First-principles data

r2SCAN with HSE06 band edges run on Pb3ZrTi2O9 (space group Cm, no. 8), N-on-O substitution (NO), site 4b at 0.2 0.25 -0.03 finished: zero-phonon line for electron capture in charge state 0 = 2.65 eV
r2SCAN+rVV10 run on Li2SrSnBr6 (space group C2/c) finished: calculated band gap = 3.73 eV
DFT-PBEsol run on Ba2AgAuAs2 (space group P-6m2) finished: softest optical mode frequency at q = 0 (negative if unstable) = 57.65 cm⁻¹
r2SCAN with HSE06 band edges run on Mg2TiO4 (space group P4122), interstitial Ti finished: trap level Et − Ev (+3/+4) = 3.43 eV, trap depth Ec − Et (+3/+4) = 1.80 eV, trap level Et − Ev (+2/+3) = 3.88 eV, trap depth Ec − Et (+2/+3) = 1.35 eV
DFT-r2SCAN run on Ba2MgRhO6 (space group Fm-3m, no. 225) finished: energy separation to the next valence band of the same spin = 0.13 eV
an optimally tuned hybrid with spin-orbit coupling run on thortveitite-type cadmium pyroarsenate finished: calculated band gap = 4.83 eV
DFT-r2SCAN run on crystalline Ti3Ru gate on HfSiO4, with 7 O/nm² at the interface (remark: a learned potential made the glass) finished: work function of the separated electrode = 4.006 eV, unrelaxed work of adhesion = 2.259 J/m²
DFT-r2SCAN run on La2Ni3RuSb4 (space group P-4m2, no. 115) finished: cell volume per atom = 20.6 Å³/atom
DFT-r2SCAN run on (110)-oriented La2AgF8 surface (space group C2/m, no. 12), outermost layer F, subsurface Ag and, on the other side, outermost layer F, subsurface LaF finished: γ_avg = 0.52 J/m², lowest empty surface level below the bottom of the conduction band = 0.70 eV, mean direction-averaged surface stress (tensile positive) = 0.2 N/m
r2SCAN+U run on K4CuV5O15Cl (space group P4) finished: shortest V–O bond length = 1.58 angstrom, shortest Cu–O bond length = 1.95 angstrom, shortest Cu–Cl bond length = 2.52 angstrom, shortest K–O bond length = 2.82 angstrom
DFT-PBEsol run on Zr2S3 (space group C2/m, no. 12), -2.25% uniaxial strain along [100], other dimensions held finished: reflectance at 589 nm = 30.95 %, 589 nm refractive index = 1.899, k (589 nm) = 1.611, 193 nm refractive index = 2.265, k (193 nm) = 2.016
DFT-r2SCAN run on NbCo4Au (space group F-43m, no. 216) finished: N(EF) = 0.97 per eV per atom